tetragonal Y₂ScInN₄ in P4mm, tetragonal was studied in PET-OMAD-S (machine-learned potential), where its formation energy per atom equals -1.4 eV atom⁻¹.
Within r2SCAN meta-GGA, La5NiPb3 in P63/mcm is found to have a magnetic moment of 0.1 μB per atom.